First-principles data

Within r2SCAN+rVV10, orthorhombic InGaSe<sub>3</sub> (space group No. 36) is found to have a C<sub>44</sub> of 2.4 GPa, a C<sub>55</sub> of 26.1 GPa and a C<sub>66</sub> of 13.9 GPa.
zinc-blende AlAs (space group F-43m) was studied in r2SCANh, where its stiffness matrix element C33 equals 120 GPa, its stiffness matrix element C44 equals 59.6 GPa and its stiffness matrix element C66 equals 59.6 GPa. In the lab, it shows a C44 of 57.2 GPa (zinc blende, 300 K).
Within r²SCAN, cubic ZrRhBi (space group No. 216) (biaxially strained by -2% in the (001) plane) is found to have a D<sub>calc</sub> of 10.41 g/cm3, a ⟨d<sub>NN</sub>⟩ of 2.755 Å, a d<sub>min</sub>(Rh–first shell) of 2.755 Å, a longest Rh–neighbour distance in the first coordination sphere of 2.755 Å and a strain along the (001) plane normal of 1.887 %.
monoclinic KMnPO<sub>3</sub>F<sub>3</sub> (space group No. 14) (T = 300 K) was studied in r2SCAN+U, where its cubic-to-harmonic force ratio in percent at classical thermal displacements equals 15, its percent of heat-carrying phonon scattering due to four-phonon processes equals 22 and its 100 × κ<sub>C</sub>/(κ<sub>P</sub> + κ<sub>C</sub>) equals 25.
Within r2SCAN shifted to the HSE06 gap, tetragonal Ba<sub>2</sub>AmZrO<sub>6</sub> (space group No. 123) is found to have a static refractive index n(0) of 2.05, a clamped-ion dielectric permittivity ε(∞) of 4.18, a refractive index n (λ = 589 nm) of 2.09, a birefringence in the long-wavelength limit of 0.071, a birefringence (λ = 589 nm) of 0.082 and a direct absorption edge (α = 1 μm⁻¹) of 3.34 eV.
largely disordered Ti3Ba on amorphous HfO2 with 7 O/nm² between them was studied in r2SCAN with HSE06 band edges (remark: a learned potential made the glass; doubtful), where its hole barrier height equals 4.702 eV.
Within r²SCAN, hexagonal BaZn<sub>2</sub>Al<sub>3</sub> (space group No. 191) is found to have an electron occupation of the 5p subshell per barium atom of 6.0, a centroid of the occupied Ba 5p PDOS (E<sub>F</sub> = 0) of -13.54 eV, an electron occupation of the 3d subshell per zinc atom of 9.9, a centroid of the occupied Zn 3d PDOS (E<sub>F</sub> = 0) of -7.87 eV, an electron occupation of the 3p subshell per aluminum atom of 2.8 and a centroid of the occupied Al 3p PDOS (E<sub>F</sub> = 0) of -3.19 eV.
LaCu4Sb3 (space group P4/mmm) was studied in r²SCAN, where its CIELAB lightness L* equals 79, its a* value equals 0.00, its CIELAB b* equals -2 and its CIELAB chroma C* equals 2.
Within r²SCAN, HfNbB3 (space group Cmcm) is found to have a volume per atom of 10.5 Å³/atom.
Within r2SCAN+rVV10, monoclinic RbAuHfTe<sub>3</sub> (space group No. 11) is found to have a distance to the convex hull of 0.0 meV/atom, an E<sub>coh</sub> of 4.01 eV atom⁻¹, a D<sub>calc</sub> of 7.47 g/cm3 and a formation energy with SOC of -0.866 eV atom⁻¹.
Within r²SCAN, the 121Sb Mössbauer spectrum of tetragonal FeGeSbO<sub>6</sub> (space group No. 102) is found to have an antimony isomer shift referenced to InSb of 8.20 mm/s, a quadrupole coupling eQV_zz at the Sb site of 2.21 mm/s, an electric field gradient (EFG) V<sub>zz</sub> at antimony nuclei of -5.05 ×10²¹ V/m² and an EFG asymmetry (Sb) of 0.10.
Rb2ZnGeS4 (space group I-42m) was studied in r²SCAN, where its lowest q = 0 optical phonon frequency ν<sub>opt</sub> (minus sign if imaginary) equals 53.98 cm^-1.
Within r²SCAN, orthorhombic TaVW<sub>14</sub> (space group No. 65) is found to have a shortest W–W bond length of 2.73 Å, a closest Ta–W contact distance of 2.74 Å and a closest V–W contact distance of 2.74 Å.
orthorhombic ScZr<sub>3</sub>Ru<sub>4</sub> (space group No. 47) was studied in r²SCAN, where its bare Drude plasma energy equals 5.07 eV, its lowest bare plasma energy over all polarisations equals 4.75 eV, its lowest volume plasmon energy E<sub>p</sub> equals 11.62 eV, its solar absorptance of an opaque sample equals 46 %, its T<sub>lum</sub> (film thickness 10 nm) equals 23 % and its width of the hyperbolic frequency range equals 0.00 eV.
monoclinic Y<sub>4</sub>CTe<sub>2</sub>Se (space group No. 10) was studied in r²SCAN, where its C<sub>11</sub> equals 137 GPa, its C<sub>12</sub> equals 35.9 GPa, its C<sub>13</sub> equals 50.1 GPa, its C<sub>22</sub> equals 148 GPa, its C<sub>23</sub> equals 51.0 GPa and its C<sub>33</sub> equals 138 GPa.
Within r2SCAN+rVV10, triclinic C<sub>18</sub>H<sub>14</sub>N<sub>8</sub> (space group No. 2) is found to have a formation energy per atom of 0.11 eV atom⁻¹.